Computed values

Crystal & Symmetry & Functional & rms Fermi velocity [×10⁶ m/s] & Allen–Dynes logarithmically averaged phonon energy [meV] & Allen–Dynes root-mean-square phonon frequency ω$_{2}$ [meV] & λ⟨ω²⟩ [meV²] & Median phonon energy weighted by α²F(ω)/ω [meV] & ħω_max [meV] \\
\hline
1T-titanium ditelluride & - & PBEsol + spin-orbit coupling & 0.45 & 14 & 18 & 120 & 16 & 36 \\
In$_{4}$Sb$_{3}$Se & No. 121 & r2SCAN & 0.66 & 6.2 & 9.7 & 43 & 5.0 & 21 \\
Ti4NiZn & P4/mmm & r2SCAN & 0.31 & 16 & 20 & 190 & 15 & 40 \\
As$_{4}$Rh$_{6}$Sr & No. 187 & r2SCAN & 0.36 & 15 & 18 & 140 & 16 & 32 \\
CuGe$_{2}$Zr & No. 129 & r2SCAN & 0.58 & 19 & 21 & 190 & 20 & 32 \\
Nb$_{5}$P$_{4}$Pd$_{4}$ & No. 87 & r2SCAN & 0.31 & 18 & 22 & 220 & 17 & 50 \\
Ge$_{3}$IrSr & No. 107 & PBEsol + spin-orbit coupling & 0.59 & 14 & 16 & 110 & 14 & 32 \\
LaPt & No. 63 & r2SCAN & 0.62 & 8.4 & 9.9 & 44 & 8.8 & 18 \\